DFT results

r²SCAN+rVV10 gives C<sub>30</sub>H<sub>32</sub>N<sub>6</sub>O<sub>2</sub> [P-1, #2] an energy above hull (E<sub>hull</sub>) of 207 meV/atom, a cohesive energy of 4.92 eV atom⁻¹ and a calculated density of 1.37 g/cm3.
r2SCAN gives CaO2 [Cmcm] an energy above hull (E<sub>hull</sub>) of 68 meV/atom, a cohesive energy of 4.68 eV atom⁻¹ and a calculated density of 2.85 g/cm3. In the lab, CaO2 (I4/mmm) shows a density of 3.23 g/cm³.
r²SCAN+U gives Co(BF4)F [C2/c] an energy above hull (E<sub>hull</sub>) of 0.0 meV/atom and a calculated density of 3.07 g/cm3.
r²SCAN+rVV10 gives Ca<sub>4</sub>AsAt<sub>5</sub> [C2/m, #12] an energy above hull (E<sub>hull</sub>) of 10 meV/atom, a calculated density of 5.64 g/cm3 and a formation energy per atom including spin-orbit coupling of -1.460 eV atom⁻¹.
r²SCAN+rVV10 predicts that CsScGeTe3 [P21/m] has an energy above hull (E<sub>hull</sub>) of 0.0 meV/atom, a cohesive energy of 3.79 eV atom⁻¹, a calculated density of 4.90 g/cm3 and a formation energy per atom including spin-orbit coupling of -1.024 eV atom⁻¹.
r²SCAN+rVV10 predicts that C<sub>6</sub>H<sub>12</sub>N<sub>2</sub>O<sub>7</sub>P<sub>2</sub> [P-1, #2] has an energy above hull (E<sub>hull</sub>) of 100 meV/atom, a cohesive energy of 4.70 eV atom⁻¹ and a calculated density of 1.82 g/cm3.
r²SCAN+rVV10 predicts that CeNdGeCl<sub>2</sub> [P3m1, #156] (remark: 4f levels left out) has an energy above hull (E<sub>hull</sub>) of 0.0 meV/atom, a calculated density of 4.98 g/cm3 and a net magnetic moment excluding Nd 4f moments of 0.00 μB per formula unit.
r²SCAN+U gives CaMn2O4 [I41/a] an energy above hull (E<sub>hull</sub>) of 68 meV/atom and a calculated density of 4.15 g/cm3. In experiments on CaMn2O4 (marokite, Pbcm), the density is 4.64 g/cm³ (single crystal).
r²SCAN+rVV10 predicts that C<sub>2</sub>HN<sub>3</sub>PbS [Pbca, #61] has an energy above hull (E<sub>hull</sub>) of 239 meV/atom, a cohesive energy of 4.80 eV atom⁻¹, a calculated density of 4.21 g/cm3 and a formation energy per atom including spin-orbit coupling of 0.022 eV atom⁻¹.
r²SCAN+rVV10 gives RbInP2Se6 [P-1] an energy above hull (E<sub>hull</sub>) of 0.0 meV/atom, a cohesive energy of 3.24 eV atom⁻¹ and a calculated density of 4.44 g/cm3.
r²SCAN+U predicts that NiB4O7 [Cmcm] has an energy above hull (E<sub>hull</sub>) of 5 meV/atom and a calculated density of 3.97 g/cm3.
r²SCAN+U gives PbFe<sub>2</sub>(P<sub>2</sub>O<sub>7</sub>)<sub>2</sub> [P-1, #2] an energy above hull (E<sub>hull</sub>) of 0.0 meV/atom, a calculated density of 4.26 g/cm3 and a formation energy per atom including spin-orbit coupling of -2.245 eV atom⁻¹.
r²SCAN+rVV10 predicts that C14H16O [P-1] has an energy above hull (E<sub>hull</sub>) of 106 meV/atom, a cohesive energy of 4.92 eV atom⁻¹ and a calculated density of 1.31 g/cm3.
r²SCAN+rVV10 predicts that CsBeVTe3 [P21/m] has an energy above hull (E<sub>hull</sub>) of 17 meV/atom, a cohesive energy of 3.58 eV atom⁻¹, a calculated density of 5.10 g/cm3 and a formation energy per atom including spin-orbit coupling of -0.717 eV atom⁻¹.
r2SCAN predicts that LiRhS2 [P-3m1] has an energy above hull (E<sub>hull</sub>) of 0.0 meV/atom, a cohesive energy of 4.20 eV atom⁻¹ and a calculated density of 4.60 g/cm3.
r2SCAN gives Rb2NpO4 [I4/mmm] an energy above hull (E<sub>hull</sub>) of 0.0 meV/atom, a cohesive energy of 5.17 eV atom⁻¹, a calculated density of 6.02 g/cm3 and a formation energy per atom including spin-orbit coupling of -2.741 eV atom⁻¹.
r2SCAN gives CaNb<sub>10</sub>O<sub>18</sub> [Pc, #7] an energy above hull (E<sub>hull</sub>) of 1 meV/atom, a cohesive energy of 6.81 eV atom⁻¹ and a calculated density of 5.94 g/cm3.
r2SCAN predicts that Yb<sub>5</sub>O<sub>4</sub>(SeO<sub>3</sub>)<sub>2</sub>Cl<sub>3</sub> [C2/m, #12] has an energy above hull (E<sub>hull</sub>) of 0.0 meV/atom, a cohesive energy of 4.92 eV atom⁻¹, a calculated density of 6.91 g/cm3 and a formation energy per atom including spin-orbit coupling of -2.572 eV atom⁻¹.
r2SCAN predicts that BaSrMgTeO<sub>6</sub> [F-43m, #216] has an energy above hull (E<sub>hull</sub>) of 11 meV/atom, a cohesive energy of 5.01 eV atom⁻¹, a calculated density of 6.05 g/cm3 and a formation energy per atom including spin-orbit coupling of -2.517 eV atom⁻¹.
r²SCAN+rVV10 predicts that RbLiTiSe3 [C2/c] has an energy above hull (E<sub>hull</sub>) of 17 meV/atom, a cohesive energy of 3.99 eV atom⁻¹ and a calculated density of 4.04 g/cm3.
r2SCAN predicts that Rb<sub>2</sub>Mo<sub>3</sub>O<sub>9</sub>(SeO<sub>3</sub>) [P6<sub>3</sub>, #173] has an energy above hull (E<sub>hull</sub>) of 0.0 meV/atom, a cohesive energy of 5.04 eV atom⁻¹ and a calculated density of 4.35 g/cm3.
r2SCAN predicts that Hf<sub>2</sub>ON<sub>2</sub> [P1, #1] has an energy above hull (E<sub>hull</sub>) of 6 meV/atom, a cohesive energy of 7.49 eV atom⁻¹, a calculated density of 10.49 g/cm3 and a formation energy per atom including spin-orbit coupling of -2.460 eV atom⁻¹.
r2SCAN gives Li2MgPdF6 [P1] an energy above hull (E<sub>hull</sub>) of 71 meV/atom, a cohesive energy of 4.20 eV atom⁻¹ and a calculated density of 3.80 g/cm3.
r2SCAN gives PaFeH<sub>6</sub> [R-3m, #166] an energy above hull (E<sub>hull</sub>) of 0.0 meV/atom, a cohesive energy of 3.42 eV atom⁻¹, a calculated density of 8.31 g/cm3 and a formation energy per atom including spin-orbit coupling of -0.286 eV atom⁻¹.
r²SCAN+rVV10 gives C<sub>9</sub>H<sub>6</sub>S<sub>2</sub> [P-1, #2] an energy above hull (E<sub>hull</sub>) of 180 meV/atom, a cohesive energy of 5.20 eV atom⁻¹ and a calculated density of 1.56 g/cm3.
r2SCAN predicts that KFeScS<sub>3</sub> [P2<sub>1</sub>/m, #11] has an energy above hull (E<sub>hull</sub>) of 11 meV/atom, a cohesive energy of 4.61 eV atom⁻¹ and a calculated density of 2.81 g/cm3.
r²SCAN+rVV10 gives monoclinic Na3Sr2US6 [C2/m] an energy above hull (E<sub>hull</sub>) of 0.0 meV/atom, a cohesive energy of 4.53 eV atom⁻¹, a calculated density of 3.85 g/cm3 and a formation energy per atom including spin-orbit coupling of -1.892 eV atom⁻¹.
r2SCAN gives TbZn3As3 [P63/mmc] (remark: 4f levels left out) an energy above hull (E<sub>hull</sub>) of 0.0 meV/atom and a calculated density of 6.44 g/cm3.
r2SCAN gives Sr<sub>7</sub>CaPd<sub>2</sub>O<sub>12</sub> [R32, #155] an energy above hull (E<sub>hull</sub>) of 0.0 meV/atom, a cohesive energy of 5.07 eV atom⁻¹ and a calculated density of 5.51 g/cm3.
r²SCAN+rVV10 predicts that Sr<sub>5</sub>PbBr<sub>12</sub> [C2/m, #12] has an energy above hull (E<sub>hull</sub>) of 55 meV/atom, a cohesive energy of 3.84 eV atom⁻¹, a calculated density of 4.10 g/cm3 and a formation energy per atom including spin-orbit coupling of -2.121 eV atom⁻¹.
r2SCAN gives HfTa(PO4)3 [R3c] an energy above hull (E<sub>hull</sub>) of 0.0 meV/atom, a cohesive energy of 6.31 eV atom⁻¹, a calculated density of 4.28 g/cm3 and a formation energy per atom including spin-orbit coupling of -2.864 eV atom⁻¹.
r2SCAN gives NaPuAs2O7 [P1] an energy above hull (E<sub>hull</sub>) of 99 meV/atom, a cohesive energy of 4.70 eV atom⁻¹, a calculated density of 5.16 g/cm3 and a formation energy per atom including spin-orbit coupling of -1.995 eV atom⁻¹.